Simulation summary

We ran GGA-PBEsol on CuSn (No. 139) and found that its cell volume (Z = 4) is 151.0 Å³ and its volume per atom is 18.88 Å³.
We ran GGA-PBEsol on Ga3AlN2P2 (No. 35) and found that its cell volume is 243.5 Å³ and its number of formula units Z is 2.
We ran GGA-PBEsol on VNbO4 (No. 11) and found that its cell volume (Z = 2) is 211.0 Å³.
When Ti4NiAg (No. 123) is calculated with EAM (force field), the cell volume (6 atoms) is 99.94 Å³ and the volume per atom is 16.66 Å³.
We ran r²SCAN on WMn2FeCo4 (No. 123) and found that its cell volume is 97.60 Å³ and its number of atoms in the cell is 8.
When SrMgBr2 (No. 166) is calculated with MACE-MPA-0 (machine-learned potential), the cell volume (hexagonal axes) is 617.8 Å³, the number of formula units Z is 3 and the volume per atom is 51.48 Å³.
When Hf2V4Al3C3 (No. 15) is calculated with r²SCAN, the cell volume (48 atoms) is 624.5 Å³ and the volume per atom is 13.01 Å³.
We ran r²SCAN on AgMnSn6O16 (No. 47) and found that its cell volume (24 atoms) is 282.0 Å³ and its volume per atom is 11.75 Å³.
When PtCu3 (Pm-3m) is calculated with EAM (force field), the cell volume is 47.19 Å³, the number of formula units Z is 1 and the volume per atom is 11.80 Å³.
When Ba3Pd2O7 (I4/mmm) is calculated with r²SCAN, the cell volume is 351.4 Å³, the number of atoms in the cell is 24 and the volume per atom is 14.64 Å³.
When Be4Ga4SbAs3Te4 (P2221) is calculated with r2SCAN+rVV10, the cell volume is 743.0 Å³ and the number of atoms in the cell is 32.
We ran GGA-PBEsol on FeCuN (No. 129) and found that its cell volume is 57.54 Å³, its number of formula units Z is 2 and its volume per atom is 9.590 Å³.
We ran PET-OMat-S (machine-learned potential) on ScRh3Co3P4 (No. 6) and found that its cell volume (Z = 1) is 141.2 Å³ and its volume per atom is 12.84 Å³.
When Ca2RhN2 (I4/mmm) is calculated with r2SCAN-L, the cell volume (Z = 2) is 157.6 Å³ and the volume per atom is 15.76 Å³.
We ran r²SCAN on HgMo4S8 (No. 36) and found that its cell volume is 1319 Å³, its number of formula units Z is 4 and its volume per atom is 25.37 Å³.
When chalcopyrite CuAlS2 (I-42d) is calculated with r2SCAN+D3, the cell volume (Z = 4) is 289.3 Å³.
We ran r2SCAN+D4 on PaXeF9 (P-1) and found that its cell volume (11 atoms) is 174.9 Å³.
When La2AcTl (P42/mmc) is calculated with r2SCAN+rVV10, the cell volume (8 atoms) is 269.7 Å³ and the volume per atom is 33.71 Å³.
When CdMg2ZnS3Se (Cm) is calculated with r²SCAN, the cell volume is 372.3 Å³, the number of formula units Z is 2 and the volume per atom is 23.27 Å³.
When CdSnO2 (P4mm) is calculated with MACE-MPA-0+D3(BJ) (machine-learned potential), the cell volume is 64.23 Å³ and the number of formula units Z is 1.
When In3Pb (Pm-3m) is calculated with r²SCAN, the cell volume is 111.9 Å³ and the number of atoms in the cell is 4.
When BaIrAs2 (No. 63) is calculated with GGA-PBEsol, the cell volume (16 atoms) is 354.7 Å³.
We ran GGA-PBE on Al3P3N8 (P-6) and found that its cell volume (Z = 1) is 155.6 Å³.
We ran GGA-PBEsol on SrCa6MgPd2 (No. 225) and found that its cell volume (Z = 4) is 1403 Å³ and its volume per atom is 35.07 Å³.